Q: What does r2SCAN+D4 give for SiOCl₂ in P1̄, No. 2?
A: The unit cell volume is 366.4 Å³ and the number of formula units Z is 4.

Q: What does DFT-HSE06 give for URhSb in F4̄3m, No. 216?
A: The unit cell volume is 279.1 Å³ and the number of formula units Z is 4.

Task: estimate the r2SCAN+D4 result for NbIBr3 in P-1.
Answer: unit cell volume (Z = 2) 317.0 Å³ and volume per atom 31.70 Å³

Q: What does DFT-r2SCAN give for NbVCo₂Sn₂ in P6₃/mmc, No. 194?
A: The unit cell volume (12 atoms) is 187.2 Å³.

Task: estimate the DFT-r2SCAN result for Zr₃PdC in Cmcm, No. 63.
Answer: volume of the unit cell (20 atoms) 354.4 Å³ and volume per atom 17.72 Å³

Task: estimate the DFT-PBE result for CrMoN₂ in Pmm2, No. 25.
Answer: volume of the conventional unit cell (4 atoms) 36.69 Å³

Q: What does DFT-r2SCAN give for AcPtGa₃ in I4mm, No. 107?
A: The conventional cell volume is 209.9 Å³ and the number of atoms in the cell is 10.

Task: estimate the rVV10 result for C₄O₂Se₄ in P2₁/c, No. 14.
Answer: volume of the unit cell (20 atoms) 376.6 Å³ and volume per atom 18.83 Å³